1. Sr5Ge2N6 (C2/c), (11-1)-oriented surface, terminated by Sr over N, from the bulk band edges: r2SCAN meta-GGA surface electron affinity (EA) 0.59 eV
2. FeRhAs6 (C2/m): r2SCAN meta-GGA computed energy gap 0.00 eV
3. Ca2Cu3Ge (P63/mmc): r2SCAN meta-GGA lightness (L*) 76, redness (a*) 0.00, yellowness (b*) -5, CIELAB chroma 5
4. CuPd(110) on LaAlO3(10−14) (rhombohedral perovskite structure): r²SCAN+rVV10 (remark: this method failed a lab check: a work of adhesion's change between two substrates) work of interfacial separation per unit area 1.43 J/m^2, W_ad (capped at 2γ_metal) 1.43 J/m^2, angle of contact 106 °
5. NaAuHPS4 (P1): HSE06 hybrid DFT (remark: doubtful: the cell and its end members may not have kept one structure) E_mix (ref. Au2HPS4 and Na2HPS4, both P1) 0.303 meV/atom
6. BaPdPtAl2 (P4/nmm): r2SCAN meta-GGA optical reflectivity R at 450 nm 53 %, optical reflectivity R at 550 nm 64 %, optical reflectivity R at 633 nm 65 %, optical reflectivity R at 650 nm 66 %
7. Li3SnSiO4(BO3) (P21/m): r2SCAN meta-GGA average QTAIM atomic volume of Li 3.5 Å³, average QTAIM atomic volume of Sn 9.9 Å³, average QTAIM atomic volume of Si 2.8 Å³, average QTAIM atomic volume of B 1.7 Å³, average QTAIM atomic volume of O 16.3 Å³
8. CaYAuS3 (Cmcm): r2SCAN meta-GGA E_hull 138 meV/atom, cohesion energy 4.80 eV atom⁻¹, ρ 5.36 g/cm^3, E_form (SOC) -1.715 eV atom⁻¹
9. HgSb4Se7 (P-3m1): HSE06 hybrid DFT computed energy gap 0.33 eV
10. lead fluoride (110) (fluorite structure)–ruthenium(0001) interface: r²SCAN+rVV10 (remark: this method failed a lab check: a work of adhesion's change between two substrates) work of interfacial separation per unit area 0.84 J/m^2, W_ad (capped at 2γ_metal) 0.84 J/m^2, angle of contact 138 °
11. Ru3Si (P21/m): r2SCAN meta-GGA ρ 10.58 g/cm^3, energy above the convex hull of competing phases 33 meV/atom, cohesion energy 6.19 eV atom⁻¹
12. Ga4AlP4As (Imm2), biaxial ε_∥ = -0.8%, (010) plane: DFT (PBEsol) (remark: without LO-TO splitting) highest-frequency Γ mode without LO–TO splitting 452 cm^-1
13. Ca4OCl6 (P63mc): r2SCAN meta-GGA (remark: signs depend on the cell's orientation) piezoelectric stress constant (e15) 0.05 C/m2, piezoelectric stress constant (e31) 0.03 C/m2, piezoelectric stress constant (e33) -0.14 C/m2
14. Y2NiGe6 (Cmmm): r2SCAN meta-GGA ħω_p (intraband, unscreened) 4.72 eV, minimum unscreened ħω_p over polarizations 2.23 eV, lowest plasmon energy 16.14 eV, negative of the ratio of the real to the imaginary part of the permittivity at 633 nm 0.10, solar absorptance at zero transmittance 40 %, visible transmittance T_vis at a film thickness of 10 nm 22 %
15. rock-salt BaS (Fm-3m), interstitial H, in the growth that favours it most: r²SCAN+rVV10 with HSE06 band edges formation energy (charge +1, Fermi level at VBM) -0.23 eV, formation energy (charge -1, Fermi level at VBM) 3.93 eV
16. K3ReH8 (I-42m): r2SCAN meta-GGA electron density-of-states effective mass 1.9 m₀, electron effective density of states (Nc) at 300 K 6.7e+19 cm⁻³, E_CB2 − E_CB1 0.85 eV, hole effective mass 9.6 m₀, valence-band density-of-states effective mass 17 m₀, VB effective density of states at 300 K 1.7e+21 cm⁻³
17. NaSr2IO6 (P21/c): r2SCAN meta-GGA average phonon frequency of the Na atoms 240 cm^-1, average phonon frequency of the Sr atoms 129 cm^-1, average phonon frequency of the I atoms 282 cm^-1, average phonon frequency of the O atoms 429 cm^-1
18. Na4SrLa3Ta2V6O24 (P1): r2SCAN meta-GGA (remark: the magnetic order is undecided) maximum atomic magnetic moment μ_max 0.99 Bohr magnetons, saturation magnetization 0.05 T, absolute value of the spin polarization at E_F 47 %, E(lowest non-FM order) − E(FM) -5 meV per magnetic atom
19. RhAu5Zn6 (Immm): r2SCAN meta-GGA interband part of Im ε(ω) at a photon energy of 0.5 eV 121, interband part of Im ε(ω) at a photon energy of 0.75 eV 57, interband part of Im ε(ω) at a photon energy of 1 eV 28, interband part of Im ε(ω) at a photon energy of 1.25 eV 16, interband part of Im ε(ω) at a photon energy of 1.5 eV 11, interband part of Im ε(ω) at a photon energy of 2 eV 9.0
20. Ra2Eu(BO3)2 (C2/m): r2SCAN meta-GGA EFG tensor eigenvalue V_zz for B 2.62 ×10²¹ V/m², asymmetry parameter η of the B EFG tensor 0.04, B NQCC (absolute value) 2.57 MHz, highest zero-field quadrupole resonance frequency of the B nuclei 1.29 MHz
21. GaHfTa2N2 (P63/mmc): r2SCAN meta-GGA average interband dielectric loss factor ε″ over the 800–2500 nm band 26
22. Sc4MnRu3 (I4/mmm): r2SCAN meta-GGA (remark: metallic, and in good metals electrons carry most of the heat) B/G ratio 2.20, P-wave velocity V_P 5.55 km s⁻¹, transverse elastic wave velocity v_t 2.96 km s⁻¹, average sound velocity 3.30 km s⁻¹, θ_D 383 K, glass limit of κ_lat 0.97 W/m-K
23. Ba5Zn4 (C2/m): r2SCAN meta-GGA ρ 4.80 g/cm^3
24. Zr2NbC3 (Pnma): r2SCAN meta-GGA EFG tensor eigenvalue V_zz for Nb 2.84 ×10²¹ V/m², asymmetry parameter η of the Nb EFG tensor 0.87, Nb NQCC (absolute value) 22.0 MHz, highest zero-field quadrupole resonance frequency of the Nb nuclei 3.43 MHz
25. stannite-type Cu2CdGeTe4(001)/hexagonal sodium arsenide (0001): r²SCAN+rVV10 interface separation energy 0.837 J/m^2, shortest interatomic distance across the interface 2.29 Å, interfacial dipole 1.88 eV
26. h-lutetium manganite (P63cm): RPBE net spin moment 0.27 μB/atom
27. MnRh4Zn2Ge (P4/mmm): r2SCAN meta-GGA relative change in magnetic moment per unit volumetric strain, (dM/M)/(dV/V) 0.45, bulk modulus 197 GPa
28. rosiaite-type calcium metaantimonate: Boltzmann equation in the hybrid HSE06 off-diagonal share of the lattice thermal conductivity at 300 K in an HSE06 BTE calculation 1.58 %, HSE06 anisotropy ratio (max/min) of the lattice thermal conductivity at 300 K 3.07, smallest principal value of the lattice thermal conductivity tensor at 300 K (HSE06) 5.52 W/m-K, mean fractional phonon linewidth ⟨Γ/ω⟩ at T = 300 K from HSE06 0.8 %, orientationally averaged κ_ph at T = 300 K from the BTE with HSE06 force constants 13.14 W/m-K
29. Ba2InO3F (P4/nmm), (100) surface, ending in Ba2InO3F over Ba2InO3F, from the bulk band edges: r2SCAN meta-GGA surface electron affinity (EA) 1.02 eV
30. CaUO4 (calcium uranate) (R-3m), absolute temperature 600 K: r2SCAN meta-GGA cubic anharmonic force as a percentage of the harmonic force at classical thermal displacements 18, percentage of the inverse lifetime of heat-carrying phonons due to four-phonon collisions 8, off-diagonal contribution to lattice thermal conductivity in percent 11
31. BaRu4B4 (P42/n): r2SCAN meta-GGA interband part of Im ε(ω) at a photon energy of 0.5 eV 44, interband part of Im ε(ω) at a photon energy of 0.75 eV 31, interband part of Im ε(ω) at a photon energy of 1 eV 27, interband part of Im ε(ω) at a photon energy of 1.25 eV 26, interband part of Im ε(ω) at a photon energy of 1.5 eV 23, interband part of Im ε(ω) at a photon energy of 2 eV 21
32. amorphous W58Co27Ta15: r2SCAN meta-GGA (remark: a learned potential made the glass) harmonic c_V at 500 K 0.164 J/g·K, harmonic c_V at 600 K 0.165 J/g·K